First-principles data

Task: estimate the GFN1-xTB (tight binding) result for ZrSi5C6 in P3m1.
Answer: harmonic mean of the directional hole effective masses 1.247 m_e, elastic modulus C11 350.1 GPa, elastic modulus C12 111.8 GPa, elastic modulus C13 78.85 GPa and elastic modulus C33 347.3 GPa

Task: estimate the LDA result for β-cristobalite SiO2 in I-42d (+2% biaxial strain in the (001) plane, other dimensions held).
Answer: harmonic mean of the directional hole effective masses 2.523 m_e, ΔE vs. the undeformed cell 1.535 meV/atom and average in-plane stress (σ_xx + σ_yy)/2 (tensile > 0) 0.906 GPa

Task: estimate the r2SCAN result for NbSn2InO6 in P4/mmm (lattice fixed to that of InPb2NbO6).
Answer: harmonic mean of the directional hole effective masses 0.678 m_e

Q: What does LDA give for ordered In0.5Sc0.5N in R3m?
A: The harmonic mean of the directional hole effective masses is 0.927 m_e.